With PBEsol, we obtain for La6As5Te [C2/m, No. 12] a unit cell volume of 700.1 Å³ and a number of atoms in the cell of 24.

Calculations on CaHCl [P4/nmm] with PBE yield a volume of the conventional unit cell of 108.7 Å³ and a number of atoms in the cell of 6.

Calculations on Hf4InSn [P4/mcc] with SevenNet-0 (machine-learned potential) yield a unit cell volume (Z = 2) of 272.3 Å³.

With MACE-MPA-0 (machine-learned potential), we obtain for YSiGeNbO8 [I-4m2] a unit cell volume (24 atoms) of 286.8 Å³ and a volume per atom of 11.95 Å³.

Calculations on PbGeTi2O6 [P4/mmm, No. 123] with PBEsol yield a unit cell volume of 116.9 Å³ and a number of formula units Z of 1.

Calculations on HfFe6Ga6 [C2/m, No. 12] with r2SCAN yield a volume of the conventional unit cell (Z = 4) of 717.6 Å³ and a volume per atom of 13.80 Å³.

With GFN1-xTB (tight binding), we obtain for Si4CGe3 [Amm2, No. 38] a cell volume V of 323.0 Å³, a number of formula units Z of 2 and a volume per atom of 20.18 Å³.

With r2SCAN, we obtain for Co2NiRu5 [I4/mmm, No. 139] a volume of the conventional unit cell (Z = 2) of 200.3 Å³.